With PBEsol, we obtain for tetragonal Fe₂Ru₉Cu (space group P4/mmm) (under biaxial strain of -1.5% in the (001) plane) a strain along the (001) plane normal of 1.461 %. With r²SCAN, we obtain for tetragonal CdGeN₂ (space group I-42d) (under biaxial strain of -0.8% in the (001) plane) a strain along the (001) plane normal of 1.179 %.